Computed values

* Mg2 N2 Zn1 (C2/m): r2SCANh volume of the unit cell (20 atoms) 264.0 Å³
* Li1 Na2 P7 (P1̄): r²SCAN volume of the unit cell (20 atoms) 486.0 Å³, volume per atom 24.30 Å³